Computed values

r²SCAN+rVV10 gives (In$_2$O$_3$)$_{0.325}$(SnO$_2$)$_{0.517}$(SiO$_2$)$_{0.159}$ glass (remark: a learned potential made the glass) a phonon entropy S$_{ph}$ (T = 300 K) of 2.43 k_B per atom and a ZPE of 69.4 meV per atom.
PBEsol+DMFT predicts that trigonal TaNbVN$_3$ (P3m1) (biaxially strained by +0.5% in the (0001) plane) has a Sommerfeld constant of 1.020 mJ/(mol K²).
r²SCAN gives monoclinic BaIn$_2$Si$_3$O$_{10}$ (P2$_1$/m) a heat capacity C$_v$ at 50 K of 46 J/(mol K), a heat capacity C$_v$ at 100 K of 117 J/(mol K), a heat capacity C$_v$ at 200 K of 214 J/(mol K), a heat capacity C$_v$ at 298 K of 274 J/(mol K), a heat capacity C$_v$ at 600 K of 352 J/(mol K) and a heat capacity C$_v$ at 1000 K of 381 J/(mol K).
r²SCAN predicts that monoclinic Ir$_2$InSi (P2/m) has a hull distance of 101 meV per atom, a cohesive energy per atom of 5.76 eV atom⁻¹, a density of states at the Fermi energy of 0.19 per eV per atom, an unenhanced Sommerfeld coefficient γ of 1.76 mJ/(mol K²), a D$_{calc}$ of 14.37 g cm⁻³ and a heat of formation with spin-orbit effects included of -0.402 eV atom⁻¹.
PBEsol+DMFT predicts that tetragonal Zr$_3$MoC$_4$ (I4/mmm) has a Sommerfeld constant of 7.000 mJ/(mol K²).
r²SCAN predicts that tetragonal Sc$_5$IrPd$_2$ (I4/mcm) has a hull distance of 63 meV per atom, a cohesive energy per atom of 5.18 eV atom⁻¹, a density of states at the Fermi energy of 0.87 per eV per atom, an unenhanced Sommerfeld coefficient γ of 16.48 mJ/(mol K²), a D$_{calc}$ of 6.60 g cm⁻³ and a heat of formation with spin-orbit effects included of -0.745 eV atom⁻¹.
r²SCAN+rVV10 predicts that monoclinic Sn$_6$TeSe$_5$ (C2/m) has a hull distance of 44 meV per atom, a cohesive energy per atom of 3.47 eV atom⁻¹, a density of states at the Fermi energy of 0.002 per eV per atom, an unenhanced Sommerfeld coefficient γ of 0.06 mJ/(mol K²), a D$_{calc}$ of 6.20 g cm⁻³ and a heat of formation with spin-orbit effects included of -0.392 eV atom⁻¹.
PBEsol+DMFT predicts that tetragonal LaRu$_2$GeSi (I4mm) (constrained to the LaCo$_2$GeSi lattice) has a Sommerfeld constant of 7.750 mJ/(mol K²).
r²SCAN predicts that triclinic Sr$_4$InAl (P-1) has a hull distance of 59 meV per atom, a cohesive energy per atom of 2.45 eV atom⁻¹, a density of states at the Fermi energy of 0.42 per eV per atom, an unenhanced Sommerfeld coefficient γ of 5.88 mJ/(mol K²) and a D$_{calc}$ of 3.27 g cm⁻³.
r²SCAN predicts that tetragonal YSc$_2$Cu$_2$ (P4/mbm) has a hull distance of 103 meV per atom, a cohesive energy per atom of 4.11 eV atom⁻¹, a density of states at the Fermi energy of 1.39 per eV per atom, an unenhanced Sommerfeld coefficient γ of 16.35 mJ/(mol K²) and a D$_{calc}$ of 5.00 g cm⁻³.
PBEsol+DMFT predicts that cubic NiSn (P2$_1$3) has a Sommerfeld constant of 1.712 mJ/(mol K²).
r²SCAN+rVV10 predicts that monoclinic Bi$_5$Se$_5$S$_2$ (C2/m) has a hull distance of 62 meV per atom, a cohesive energy per atom of 3.07 eV atom⁻¹, a density of states at the Fermi energy of 0.30 per eV per atom, an unenhanced Sommerfeld coefficient γ of 8.5 mJ/(mol K²), a D$_{calc}$ of 7.44 g cm⁻³ and a heat of formation with spin-orbit effects included of -0.288 eV atom⁻¹.
r²SCAN predicts that monoclinic Zr$_4$Nb$_2$C$_3$P$_3$ (C2/c) has a hull distance of 34 meV per atom, a cohesive energy per atom of 6.85 eV atom⁻¹, a density of states at the Fermi energy of 0.28 per eV per atom, an unenhanced Sommerfeld coefficient γ of 7.9 mJ/(mol K²) and a D$_{calc}$ of 6.27 g cm⁻³.
r²SCAN predicts that InPt4Sm (F-43m) (remark: 4f levels left out) has a hull distance of 0.0 meV per atom, a density of states at the Fermi energy of 0.56 per eV per atom, an unenhanced Sommerfeld coefficient γ of 7.86 mJ/(mol K²), a D$_{calc}$ of 15.67 g cm⁻³ and a heat of formation with spin-orbit effects included of -0.858 eV atom⁻¹.
r²SCAN gives tetragonal Li$_4$Mg$_2$HgTl (P-4m2) a hull distance of 6 meV per atom, a cohesive energy per atom of 1.81 eV atom⁻¹, a density of states at the Fermi energy of 0.29 per eV per atom, an unenhanced Sommerfeld coefficient γ of 5.52 mJ/(mol K²), a D$_{calc}$ of 5.28 g cm⁻³ and a heat of formation with spin-orbit effects included of -0.304 eV atom⁻¹.
PBEsol+DMFT gives tetragonal Ru$_5$InAl$_4$ (P4/mmm) a Sommerfeld constant of 24.28 mJ/(mol K²).
r²SCAN predicts that orthorhombic CaLaMg$_4$ (Imm2) has a hull distance of 97 meV per atom, a cohesive energy per atom of 2.19 eV atom⁻¹, a density of states at the Fermi energy of 0.98 per eV per atom, an unenhanced Sommerfeld coefficient γ of 13.86 mJ/(mol K²) and a D$_{calc}$ of 2.56 g cm⁻³.
r²SCAN gives rhombohedral Hf$_2$V$_3$Mo (R-3m) a hull distance of 0.0 meV per atom, a cohesive energy per atom of 5.47 eV atom⁻¹, a density of states at the Fermi energy of 1.30 per eV per atom, an unenhanced Sommerfeld coefficient γ of 18.36 mJ/(mol K²), a D$_{calc}$ of 10.11 g cm⁻³ and a heat of formation with spin-orbit effects included of -0.081 eV atom⁻¹.
r²SCAN gives orthorhombic Ta$_3$Co$_4$B$_7$ (Cmcm) a hull distance of 7 meV per atom, a cohesive energy per atom of 6.72 eV atom⁻¹, a density of states at the Fermi energy of 0.35 per eV per atom, an unenhanced Sommerfeld coefficient γ of 11.6 mJ/(mol K²), a D$_{calc}$ of 11.12 g cm⁻³ and a heat of formation with spin-orbit effects included of -0.572 eV atom⁻¹.
r²SCAN+rVV10 gives monoclinic LaTiTe$_3$ (C2/m) a hull distance of 46 meV per atom, a cohesive energy per atom of 4.66 eV atom⁻¹, a density of states at the Fermi energy of 0.23 per eV per atom, an unenhanced Sommerfeld coefficient γ of 2.65 mJ/(mol K²), a D$_{calc}$ of 6.31 g cm⁻³ and a heat of formation with spin-orbit effects included of -1.325 eV atom⁻¹.
r²SCAN gives Mg2Ag3 (I4/mmm) a hull distance of 11 meV per atom, a cohesive energy per atom of 2.57 eV atom⁻¹, a density of states at the Fermi energy of 0.27 per eV per atom, an unenhanced Sommerfeld coefficient γ of 3.25 mJ/(mol K²) and a D$_{calc}$ of 6.94 g cm⁻³.
PBEsol+DMFT gives rhombohedral KRhCl$_6$ (R-3) a Sommerfeld constant of 19.688 mJ/(mol K²).
r²SCAN predicts that MgNiSb (Pnma) has a hull distance of 108 meV per atom, a cohesive energy per atom of 3.30 eV atom⁻¹, a density of states at the Fermi energy of 0.47 per eV per atom, an unenhanced Sommerfeld coefficient γ of 3.30 mJ/(mol K²), a D$_{calc}$ of 6.24 g cm⁻³ and a heat of formation with spin-orbit effects included of -0.329 eV atom⁻¹.
PBEsol+DMFT gives MgScRh4 (F-43m) a Sommerfeld constant of 10.326 mJ/(mol K²).